Compound	Space group	Case	Method	Remark	Result
La2ZnPtO6	P21/c	O vacancy, site 4e at 0.35 0.21 0.05	HSE06	further charges may be stable	(2+/+) defect level above the top of the valence band 0.39 eV; (2+/+) defect level below the bottom of the conduction band 2.96 eV; (+/0) defect level above the top of the valence band 1.02 eV; (+/0) defect level below the bottom of the conduction band 2.32 eV
Tb2SiCl2	P-3m1	interstitial Cl (Cl_i)	r²SCAN+rVV10 with HSE06 band edges	4f levels left out	(0/-) defect level above the top of the valence band 0.03 eV; (0/-) defect level below the bottom of the conduction band 0.16 eV
Ba3(AsO4)2	R-3m	interstitial As (As_i)	HSE06	-	(3+/+) defect level above the top of the valence band 2.55 eV; (3+/+) defect level below the bottom of the conduction band 3.73 eV; (+/-) defect level above the top of the valence band 3.58 eV; (+/-) defect level below the bottom of the conduction band 2.70 eV; (-/3-) defect level above the top of the valence band 4.84 eV; (-/3-) defect level below the bottom of the conduction band 1.44 eV
tetragonal YOF	P4/nmm	V on Y's site	HSE06	-	(2+/+) defect level above the top of the valence band 0.73 eV; (2+/+) defect level below the bottom of the conduction band 5.91 eV; (+/0) defect level above the top of the valence band 2.43 eV; (+/0) defect level below the bottom of the conduction band 4.21 eV; (0/-) defect level above the top of the valence band 3.97 eV; (0/-) defect level below the bottom of the conduction band 2.66 eV
HgCd2O3	R-3m	Cd vacancy	HSE06	further charges may be stable	(2+/+) defect level above the top of the valence band 0.55 eV; (2+/+) defect level below the bottom of the conduction band 0.76 eV; (+/2-) defect level above the top of the valence band 0.76 eV; (+/2-) defect level below the bottom of the conduction band 0.56 eV
PbTi3O7	P2_1/m	H interstitial defect (H_i)	DD-RSH-CAM	-	(+/0) defect level above the top of the valence band 3.24 eV; (0/-) defect level above the top of the valence band 3.75 eV
Hf7ZrO16	P1	Er on Zr's site	r²SCAN with HSE06 band edges	4f levels left out	(0/-) defect level above the top of the valence band 0.80 eV; (0/-) defect level below the bottom of the conduction band 5.10 eV
Ba2TiSnO6	Fm-3m	H interstitial defect (H_i)	r²SCAN with HSE06 band edges	further charges may be stable	(+/0) defect level above the top of the valence band 3.62 eV; (+/0) defect level below the bottom of the conduction band 0.86 eV
cassiterite (SnO2)	-	Zn–Al complex (Zn_Sn–Al_Sn)	HSE06	-	(2-/3-) defect level above the top of the valence band 2.17 eV; (2-/3-) defect level below the bottom of the conduction band 0.67 eV
2H-MoS2	P6_3/mmc	N interstitial defect (N_i)	r²SCAN+rVV10 with HSE06 band edges	-	(0/-) defect level above the top of the valence band 0.66 eV; (0/-) defect level below the bottom of the conduction band 0.81 eV
4H-SiC	-	vanadium-on-Si substitution neighboring a Si-on-C antisite	HSE06	-	(0/-) defect level above the top of the valence band 2.20 eV; (0/-) defect level below the bottom of the conduction band 0.94 eV
CuAu-I ordered In0.5Ga0.5As	P-4m2	vacancy–Te complex (V_Ga–Te_As), chemically ordered alloy	r²SCAN	-	(-/2-) defect level above the top of the valence band 0.23 eV
Ba3InSe4Br	I4/mcm	interstitial H	HSE06	-	(+/-) defect level above the top of the valence band 2.01 eV; (+/-) defect level below the bottom of the conduction band 1.14 eV
BaAuSF	Cmme	S monovacancy (V_S)	r²SCAN with HSE06 band edges	-	(0/2-) defect level above the top of the valence band 1.80 eV; (0/2-) defect level below the bottom of the conduction band 0.56 eV
brannerite-type ZnV2O6	C2/m	H interstitial defect (H_i)	DD-RSH-CAM	-	(+/0) defect level above the top of the valence band 2.10 eV; (+/0) defect level below the bottom of the conduction band 2.77 eV
BaSe2	C2/c	S on Se's site	r²SCAN+rVV10 with HSE06 band edges	further charges may be stable	(+/0) defect level above the top of the valence band 0.02 eV; (+/0) defect level below the bottom of the conduction band 1.62 eV
CaAgScS3	P2_1/m	Ho-on-Ca substitution (Ho_Ca)	r²SCAN with HSE06 band edges	4f levels left out	(+/0) defect level above the top of the valence band 1.54 eV; (+/0) defect level below the bottom of the conduction band 0.02 eV
TiSnO3	P2_1/m	Nb-on-Ti substitution (Nb_Ti)	HSE06	-	(+/0) defect level above the top of the valence band 2.20 eV; (+/0) defect level below the bottom of the conduction band 0.88 eV; (0/-) defect level above the top of the valence band 2.88 eV; (0/-) defect level below the bottom of the conduction band 0.20 eV
Cu2HgGeSeS3	Cm	Se monovacancy (V_Se)	DD-RSH-CAM	-	(0/-) defect level above the top of the valence band 1.25 eV; (0/-) defect level below the bottom of the conduction band 0.01 eV
BiSb3Te6	R-3m	interstitial Bi	r²SCAN+rVV10 with HSE06 band edges	further charges may be stable	(3+/+) defect level above the top of the valence band 0.51 eV; (3+/+) defect level below the bottom of the conduction band 0.01 eV
alpha-Bi2O2(SeO3)	-	S-on-O substitution (S_O), 8d site (0.42, 0.15, 0.17)	DD-RSH-CAM	-	(0/2-) defect level above the top of the valence band 3.62 eV; (0/2-) defect level below the bottom of the conduction band 1.26 eV
Cd2ZnS3	Imm2	S vacancy, site 2b at 0 0.5 0.72	r²SCAN with HSE06 band edges	further charges may be stable	(2+/0) defect level above the top of the valence band 1.43 eV; (2+/0) defect level below the bottom of the conduction band 0.93 eV
MgHfN2	I4_1/amd	H interstitial defect (H_i)	HSE06	-	(+/0) defect level above the top of the valence band 1.78 eV; (+/0) defect level below the bottom of the conduction band 0.00 eV
CsAgO	I4/mmm	interstitial O (O_i)	DD-RSH-CAM	further charges may be stable	(0/-) defect level above the top of the valence band 2.36 eV; (0/-) defect level below the bottom of the conduction band 1.94 eV
LaSbS2Br2	P2_1/c	Mg-on-La substitution (Mg_La), reduced coordinates (0.38, 0.62, 0.26), position 4e	DD-RSH-CAM	-	(+/-) defect level above the top of the valence band 0.87 eV; (+/-) defect level below the bottom of the conduction band 2.62 eV
LiMg2RuH7	P6_3/mmc	Ru-on-Mg antisite (Ru_Mg)	HSE06	further charges may be stable	(3-/4-) defect level above the top of the valence band 4.42 eV; (3-/4-) defect level below the bottom of the conduction band 0.12 eV
zinc-blende ZnSe	F-43m	vacancy of Zn next to a vacancy of Zn	HSE06	v_Zn–v_Zn(0) can rearrange into a lower defect; the host may rearrange around v_Zn–v_Zn(0); v_Zn–v_Zn can rearrange into a lower defect	(0/2-) defect level above the top of the valence band 0.95 eV; (0/2-) defect level below the bottom of the conduction band 1.47 eV
CdSnAsP	I212121	As vacancy	r²SCAN+rVV10 with HSE06 band edges	-	(0/-) defect level above the top of the valence band 0.30 eV; (0/-) defect level below the bottom of the conduction band 0.45 eV
amorphous HfO2	-	B on Hf's site, mean over sites	r²SCAN	the same calculation in HSE06 failed its lab check; a learned potential made the glass	(0/-) defect level above the top of the valence band 0.44 eV
Zn4P6N12S	I-43m	H interstitial defect (H_i)	HSE06	-	(+/-) defect level above the top of the valence band 3.80 eV; (+/-) defect level below the bottom of the conduction band 2.03 eV
ordered Mg0.25Hg0.75Se	P-43m	interstitial Se (Se_i)	r²SCAN+rVV10 with HSE06 band edges	further charges may be stable	(4+/2+) defect level above the top of the valence band 0.09 eV; (4+/2+) defect level below the bottom of the conduction band 0.68 eV; (2+/+) defect level above the top of the valence band 0.27 eV; (2+/+) defect level below the bottom of the conduction band 0.49 eV; (+/0) defect level above the top of the valence band 0.30 eV; (+/0) defect level below the bottom of the conduction band 0.46 eV
ordered MgTe0.75S0.25	Pmn2_1	Li-on-Mg substitution (Li_Mg), Wyckoff position 4b at (0.23, 0.68, 0.0)	DD-RSH-CAM	further charges may be stable	(0/-) defect level above the top of the valence band 0.93 eV; (0/-) defect level below the bottom of the conduction band 3.10 eV